First-principles data

Task: estimate the DFT-HSE06 result for monoclinic Mg2PbSe4Sn in P2/m.
Answer: heat of formation -0.90 eV per atom